First-principles data

## RbSbB2O6 [Cc, monoclinic]
DFT-r2SCAN results
largest longitudinal piezoelectric stress constant: 0.27 C/m²
highest longitudinal piezoelectric charge constant d: 2.0 pC/N
largest piezoelectric shear constant d: 3.8 pC/N
hydrostatic d coefficient magnitude: 0.6 pC/N
max. longitudinal piezo voltage constant g: 32.9 mV m/N
largest squared electromechanical coupling coefficient for thickness vibration: 0.6 %

## La12Ru6In intermetallic [Im-3, cubic]
DFT-r2SCAN results
number of electrons in occupied 5d states per La atom: 2.1
normalized first moment of the occupied La 5d projected density of states about EF: -1.65 eV
number of electrons in occupied 4f states per La atom: 0.2
normalized first moment of the occupied La 4f projected density of states about EF: -1.49 eV
number of electrons in occupied 4d states per Ru atom: 7.4
normalized first moment of the occupied Ru 4d projected density of states about EF: -1.96 eV

## Ga4Al5 intermetallic [Cmmm, orthorhombic], (110) facet, GaAl2-terminated, with Ga beneath
DFT-r2SCAN results
outward relaxation of surface Ga atoms relative to the slab center: 0.12 angstrom
outward relaxation of surface Al atoms relative to the slab center: -0.04 angstrom

## Mg3V5O4(BO3)4 [P1, triclinic]
r²SCAN+U results
⟨q_Bader⟩(Mg): 1.77 e
⟨q_Bader⟩(V): 1.88 e
⟨q_Bader⟩(B): 2.42 e
⟨q_Bader⟩(O): -1.52 e